First-principles data

SeO3 (space group P6322, No. 182) was studied in PET-OMat-S (machine-learned potential), where its volume of the unit cell (8 atoms) equals 78.04 Å³ and its volume per atom equals 9.755 Å³. C6H8Cl2N2Pt (space group P2/c, No. 13) was studied in r2SCAN+rVV10, where its unit cell volume (38 atoms) equals 425.1 Å³. Within GGA-PBE, CrB-type CuZr is found to have a unit-cell volume (Z = 4) of 141.3 Å³ and a volume per atom of 17.66 Å³. B2 RuTa (space group Pm-3m, No. 221) was studied in GGA-PBEsol, where its unit-cell volume equals 30.98 Å³ and its number of atoms in the cell equals 2. Within GGA-PBEsol, Cu2AlN2I (space group I-4m2, No. 119) is found to have a volume of the unit cell of 156.6 Å³ and a number of formula units Z of 2. Within HSE, CaMg2CdTeSe3 (space group Immm, No. 71) is found to have a unit cell volume of 388.4 Å³ and a number of formula units Z of 2. NiRh2S2 (space group Ibam, No. 72) was studied in r²SCAN, where its unit cell volume (Z = 4) equals 269.6 Å³ and its volume per atom equals 13.48 Å³. Within PET-MAD-S 1.6 (machine-learned potential), Sn2Ge2Te5Se3 (space group P1, No. 1) is found to have a cell volume V of 407.0 Å³ and a number of formula units Z of 1. Within PBE+U, Co3Fe2RuO8 (space group Cm, No. 8) is found to have a volume of the conventional unit cell (Z = 2) of 309.1 Å³. Pt5SiSb (space group P4/mmm, No. 123) was studied in r²SCAN, where its volume of the unit cell equals 112.9 Å³ and its number of atoms in the cell equals 7. Within HSEsol, MoSi2 (space group Cmcm, No. 63) is found to have a volume of the unit cell of 158.8 Å³, a number of atoms in the cell of 12 and a volume per atom of 13.23 Å³. Tl2Ga2SbBi3 (space group Pm, No. 6) was studied in GGA-PBEsol, where its unit cell volume (8 atoms) equals 222.0 Å³. TiP-type HfAs (space group P63/mmc, No. 194) was studied in GGA-PBEsol, where its cell volume equals 154.7 Å³, its number of formula units Z equals 4 and its volume per atom equals 19.34 Å³. Within GGA-PBE, Ta2ReRu (space group Fm-3m, No. 225) is found to have a volume of the conventional unit cell of 259.1 Å³ and a number of atoms in the cell of 16. K4LiGaF8 (space group C2/m) was studied in PBE+D4, where its unit cell volume equals 436.9 Å³ and its number of atoms in the cell equals 28. ZrNb2ReS8 (space group P3m1, No. 156) was studied in HSE06+D3(BJ), where its volume of the unit cell equals 222.8 Å³, its number of formula units Z equals 1 and its volume per atom equals 18.57 Å³. Within GGA-PBEsol, Sr2PbHfO6 (space group Fm-3m) is found to have a unit-cell volume (40 atoms) of 574.2 Å³ and a volume per atom of 14.36 Å³. Hf5Te4 (space group I4/m, No. 87) was studied in r2SCAN+D3(BJ), where its unit cell volume (Z = 2) equals 427.3 Å³. Within r2SCAN+rVV10, ZrSe (space group P63/mmc, No. 194) is found to have a cell volume V of 80.64 Å³, a number of atoms in the cell of 4 and a volume per atom of 20.16 Å³. Within r²SCAN, Co2BeGe (space group Fm-3m, No. 225) is found to have a cell volume (Z = 4) of 162.1 Å³. Within r2SCAN+rVV10, Pt2SSeTe2 (space group Pm, No. 6) is found to have a unit cell volume of 131.7 Å³ and a number of formula units Z of 1. Within DFT-LDA, InAl2N2As (space group I-4m2) is found to have a unit-cell volume of 182.5 Å³ and a number of atoms in the cell of 12. Within rev-vdW-DF2, SbB7N8 (space group Amm2, No. 38) is found to have a unit cell volume of 323.1 Å³ and a number of formula units Z of 2. Ta2Fe7 (space group Fmmm, No. 69) was studied in r²SCAN, where its unit cell volume (36 atoms) equals 464.0 Å³.